Calculated properties

With HSE06, we obtain for Al on Mg's site next to Li on Mg's site in MgO in Fm-3m a binding energy (positive if they attract) (Fermi level at the valence band's top) of 0.09 eV, a binding energy (positive if they attract) (Fermi level at mid-gap) of 0.43 eV, a binding energy (positive if they attract) (Fermi level at the conduction band's bottom) of 0.43 eV and a binding energy (positive if they attract) (between neutral defects) of 6.60 eV.
With r2SCAN, we obtain for a defect pair of a substitutional Zr impurity at the Al site and a substitutional Hf impurity at the Al site (Zr_{Al}–Hf_{Al}) in sapphire (Al2O3) (remark: some electrons of Hf_Al–Zr_Al(-3) may be the host's own; some electrons of Hf_Al(-2) may be the host's own) a binding energy (positive if they attract) (Hf_Al(-2) + Zr_Al(-1) → Hf_Al–Zr_Al(-3)) of 1.91 eV.
Calculations on a defect pair of a substitutional Si impurity at the Hf site and a substitutional Al impurity at the Zr site (Si_{Hf}–Al_{Zr}) in HfZrO4 in Pc, No. 7 (an ordered alloy) with HSE06 (remark: the host may rearrange around Al_Zr–Si_Hf(+2); the host may rearrange around Al_Zr(+1)) yield a binding energy (positive if they attract) (Fermi level at the host's own trapped hole's level) of 0.77 eV.
Calculations on a defect pair of C in an interstitial position and a substitutional Sb atom (C_{i}–Sb_{Si}) in diamond cubic Si in Fd-3m, No. 227 with r2SCAN yield a binding energy (positive if they attract) (Sb_Si(+1) + C_i(+1) → Sb_Si–C_i(+2)) of 0.01 eV, a binding energy (positive if they attract) (Sb_Si(+1) + C_i(0) → Sb_Si–C_i(+1)) of 0.30 eV and a binding energy (positive if they attract) (Sb_Si(+1) + C_i(-1) → Sb_Si–C_i(0)) of 0.63 eV.
With HSE06, we obtain for a defect pair of a Si vacancy and a substitutional F impurity at the O site (V_{Si}–F_{O}) in zircon-type ZrSiO4 (remark: F_O–v_Si can rearrange into a lower defect; the host may rearrange around F_O(-1); v_Si can rearrange into a lower defect) a binding energy (positive if they attract) (Fermi level at the host's own trapped electron's level) of 1.37 eV.
With r2SCAN, we obtain for a vacancy of O next to a vacancy of O in InGaZnO4 in P2/m (an ordered alloy) (remark: v_O–v_O(+4) may not be converged) a binding energy (positive if they attract) (v_O(+2) + v_O(+2) → v_O–v_O(+4)) of -0.55 eV.
Calculations on S on O's site next to a vacancy of Hf in monoclinic HfO2 in P21/c with PBE0 (remark: S_O–v_Hf can rearrange into a lower defect; v_Hf(-4) may not be converged) yield a binding energy (positive if they attract) (S_O(0) + v_Hf(-4) → S_O–v_Hf(-4)) of 1.96 eV.
With HSE06, we obtain for a defect pair of a F self-interstitial and a Ca vacancy (F_{i}–V_{Ca}) in fluorite CaF2 (remark: the host may rearrange around v_Ca–F_i(+2); the host may rearrange around v_Ca(+1); a lower state of v_Ca(+1) may be missing; the host may rearrange around F_i(+1)) a binding energy (positive if they attract) (Fermi level at the host's own trapped hole's level) of 0.61 eV.
With r2SCAN, we obtain for a defect pair of a substitutional N impurity at the O site and a substitutional In impurity at the Sn site (N_{O}–In_{Sn}) in rutile SnO2 in P4_2/mnm, No. 136 (remark: N_O(+4) may not be converged; the host may rearrange around N_O(+4)) a binding energy (positive if they attract) (In_Sn(-1) + N_O(+4) → In_Sn–N_O(+3)) of 2.69 eV.
With r2SCAN, we obtain for a defect pair of F in an interstitial position and a substitutional Ti impurity at the Si site (F_{i}–Ti_{Si}) in 4H-SiC a binding energy (positive if they attract) (Ti_Si(0) + F_i(+1) → Ti_Si–F_i(+1)) of 1.28 eV and a binding energy (positive if they attract) (Ti_Si(0) + F_i(-1) → Ti_Si–F_i(-1)) of 0.67 eV.
Calculations on a defect pair of a substitutional Si impurity at the Zr site and a substitutional Al impurity at the Zr site (Si_{Zr}–Al_{Zr}) in baddeleyite (ZrO2) with HSE06 (remark: the host may rearrange around Al_Zr–Si_Zr(+1)) yield a binding energy (positive if they attract) (Al_Zr(0) + Si_Zr(+1) → Al_Zr–Si_Zr(+1)) of 0.89 eV.
Calculations on a defect pair of a substitutional B atom and a substitutional B atom (B_{C}–B_{C}) in C in Fd-3m, No. 227 with r2SCAN yield a binding energy (positive if they attract) (B_C(-1) + B_C(-1) → B_C–B_C(-2)) of -2.27 eV.
Calculations on a defect pair of an O vacancy and a substitutional F impurity at the O site (V_{O}–F_{O}) in α-quartz GeO2 with HSE06 yield a binding energy (positive if they attract) (F_O(+1) + v_O(0) → F_O–v_O(+1)) of 0.36 eV and a binding energy (positive if they attract) (F_O(-1) + v_O(0) → F_O–v_O(-1)) of 0.59 eV.
With PBE0, we obtain for a defect pair of a substitutional F impurity at the O site and a substitutional B impurity at the Be site (F_{O}–B_{Be}) in wurtzite BeO (remark: B_Be–F_O can rearrange into a lower defect) a binding energy (positive if they attract) (B_Be(+1) + F_O(+1) → B_Be–F_O(+2)) of -0.98 eV, a binding energy (positive if they attract) (B_Be(-1) + F_O(+1) → B_Be–F_O(0)) of 1.77 eV, a binding energy (positive if they attract) (B_Be(-1) + F_O(0) → B_Be–F_O(-1)) of 2.33 eV and a binding energy (positive if they attract) (B_Be(-1) + F_O(-1) → B_Be–F_O(-2)) of 2.00 eV.
Calculations on a defect pair of a substitutional Mg impurity at the B site and a substitutional Be impurity at the B site (Mg_{B}–Be_{B}) in cubic BN with PBE0 yield a binding energy (positive if they attract) (Be_B(-1) + Mg_B(+1) → Be_B–Mg_B(0)) of 0.98 eV, a binding energy (positive if they attract) (Be_B(-1) + Mg_B(0) → Be_B–Mg_B(-1)) of 0.48 eV and a binding energy (positive if they attract) (Be_B(-1) + Mg_B(-1) → Be_B–Mg_B(-2)) of -0.76 eV.
With HSE06, we obtain for a defect pair of a substitutional Si impurity at the La site and a substitutional Hf impurity at the La site (Si_{La}–Hf_{La}) in hexagonal La2O3 (remark: the host may rearrange around Hf_La–Si_La(0)) a binding energy (positive if they attract) (Hf_La(+1) + Si_La(-1) → Hf_La–Si_La(0)) of 0.70 eV.